Calculated properties

* Au3Bi2Ge in Imm2, #44: r²SCAN formation energy relative to the convex hull 87 meV/atom, cohesive energy of the solid 3.04 eV atom⁻¹, DOS at E_F 0.38 per eV per atom, band value of the electronic specific heat coefficient 5.34 mJ/(mol K²), density 13.21 g/cc, formation energy with SOC 0.117 eV atom⁻¹
* Co4Ga2Y3 in C2/m, #12: r²SCAN formation energy relative to the convex hull 94 meV/atom, cohesive energy of the solid 4.41 eV atom⁻¹, DOS at E_F 0.54 per eV per atom, band value of the electronic specific heat coefficient 11.43 mJ/(mol K²), density 6.48 g/cc
* GaRhZn in C2/m, #12: r²SCAN formation energy relative to the convex hull 91 meV/atom, cohesive energy of the solid 3.70 eV atom⁻¹, DOS at E_F 0.32 per eV per atom, band value of the electronic specific heat coefficient 2.28 mJ/(mol K²), density 9.47 g/cc
* CGa2NSc6 in Fm-3m, #225: r²SCAN formation energy relative to the convex hull 0.0 meV/atom, cohesive energy of the solid 5.27 eV atom⁻¹, DOS at E_F 0.35 per eV per atom, band value of the electronic specific heat coefficient 8.3 mJ/(mol K²), density 4.20 g/cc
* Cu2P4Sr in Fddd, #70: r²SCAN formation energy relative to the convex hull 0.0 meV/atom, cohesive energy of the solid 3.85 eV atom⁻¹, DOS at E_F 0.12 per eV per atom, band value of the electronic specific heat coefficient 2.03 mJ/(mol K²), density 4.44 g/cc
* MgNbPt6 in P4/mmm, #123: r²SCAN formation energy relative to the convex hull 0.0 meV/atom, cohesive energy of the solid 6.01 eV atom⁻¹, DOS at E_F 0.49 per eV per atom, band value of the electronic specific heat coefficient 9.12 mJ/(mol K²), density 17.36 g/cc, formation energy with SOC -0.708 eV atom⁻¹
* Fe6Sn6Y in Immm, #71: r²SCAN formation energy relative to the convex hull 70 meV/atom, cohesive energy of the solid 4.05 eV atom⁻¹, DOS at E_F 0.38 per eV per atom, band value of the electronic specific heat coefficient 11.6 mJ/(mol K²), density 8.29 g/cc, formation energy with SOC -0.077 eV atom⁻¹
* Cr3MnNi12 in P4/mmm, #123: r²SCAN formation energy relative to the convex hull 23 meV/atom, cohesive energy of the solid 4.37 eV atom⁻¹, DOS at E_F 1.04 per eV per atom, band value of the electronic specific heat coefficient 39.4 mJ/(mol K²), density 8.62 g/cc